Na2NpHfN4 in P2/m; HSE06; theoretical band gap 2.0 eV
Bi3ScCr2O12 in C2/c; r2SCAN; stiffness matrix element C46 -4.5 GPa